crystal  space group  system  method  remark  result
TlCeBr4  C2/c  -  r2SCAN+U  -  magnetization 0.051 T
Ba2Zn3Al  Cm  -  TM  -  DOS near E_F (about ±0.2 eV) 0.699 states/eV per atom
Cd3Hg5S4Se4  P3m1  -  HSE06  -  computed bandgap energy 0.3 eV
stannite CuZn2GaS4(101) surface  -  half a plane of Cu termination above S  r²SCAN  -  surface energy 0.7 J/m²
C14 ZrV2  -  -  r²SCAN  -  n(Zr 4d) per atom summed over filled states 3.2; occupied Zr 4d band center relative to the Fermi level -1.25 eV; n(V 3d) per atom summed over filled states 3.9; occupied V 3d band center relative to the Fermi level -1.19 eV
NaMnBrCl2  Cmcm  -  r2SCAN+U  -  average manganese spin moment with its induced spin polarisation included 5 μ_B
V3W2Ru  P4/mmm  -  r²SCAN  -  V_zz(W) 6.71 ×10²¹ V/m²; W quadrupolar asymmetry parameter η_Q 0.00; V_zz(Ru) -5.16 ×10²¹ V/m²; Ru quadrupolar asymmetry parameter η_Q 0.00; magnitude of the Ru quadrupole coupling constant 57.4 MHz; max. NQR freq. (Ru) 17.2 MHz
spinel AgIn5S8  -  S-on-In antisite (S_In), at (0.63, 0.63, 0.63), Wyckoff 16e, for the growth condition that minimizes the defect's E_f  r2SCAN with HSE06 band edges  further charges may be stable  E_f(q = +1, E_F = E_VBM) 0.74 eV; E_f(q = 0, E_F = E_VBM) 1.68 eV
CaAu2P4  Fddd  -  r²SCAN  -  Drude plasma frequency 0.32 eV; root-mean-square Fermi velocity 2.10 ×10⁵ m/s; minimum plasma frequency 0.31 eV; Drude plasma energy (maximum over directions) 0.33 eV; product of resistivity and electron mean free path along the most favourable axis 979 ×10⁻¹⁶ Ω m²
Mg4ZnCdO6  C2  -  r²SCAN  doubtful: it includes the strain energy of another functional's geometry  excess enthalpy over a mechanical mixture of C2/c Mg2ZnO3 and C2/c Mg2CdO3 9.988 meV atom⁻¹
CrIr2Zn(110) surface  P4/mmm  5.8 Å thick film  PBEsol+SOC  doubtful  computed bandgap energy 0.0 eV
K2Mg5Sn3  I4/mmm  holes  HSE06 + SOC  -  absolute Seebeck coefficient S(T = 900 K) at doping level N = 1e+18 cm⁻³ -45 μV K⁻¹; absolute Seebeck coefficient S(T = 900 K) at doping level N = 1e+19 cm⁻³ -44 μV K⁻¹; absolute Seebeck coefficient S(T = 900 K) at doping level N = 1e+20 cm⁻³ -34 μV K⁻¹; absolute Seebeck coefficient S(T = 900 K) at doping level N = 1e+21 cm⁻³ 42 μV K⁻¹
NH4CN7  P21  -  r2SCAN+rVV10  -  V_zz(C) -1.12 ×10²¹ V/m²; C quadrupolar asymmetry parameter η_Q 0.68
CuMnTeO6  P42nm  at 600 K  r2SCAN+U  -  lattice thermal conductivity (κ_l) along [100] 4.5 W/(m K); lattice thermal conductivity along the b axis 4.5 W/(m K); κ_L,c 5.3 W/(m K)
orthorhombic La2TiO5  -  La 3d core level, reference: fcc lanthanum, in space group 225  r²SCAN  -  core-level binding energy shift due to initial-state effects -3.75 eV
SiC2N6H12F6  C2/m  -  r2SCAN+rVV10  -  average on-site IFC (Si) 624 N/m; average on-site IFC (C) 998 N/m; average on-site IFC (N) 893 N/m; average on-site IFC (H) 271 N/m; average on-site IFC (F) 175 N/m